{"compound": "dinickel silicide", "space_group": "I4/mmm", "method": "r2SCAN", "unit cell volume [Å³]": 72.87, "number of formula units Z": 2}
{"compound": "In₂AgPo₃I", "space_group": "Cm", "method": "r2SCAN+rVV10", "unit cell volume (14 atoms) [Å³]": 535.5}